Calculated properties

According to r2SCAN, rhombohedral Ni3RhGa4 (R3) has a cell volume (hexagonal axes, Z = 3) of 306.5 Å³.
According to RPBE, rock-salt TiN (Fm-3m) has a cell volume of 77.88 Å³ and a number of atoms in the cell of 8.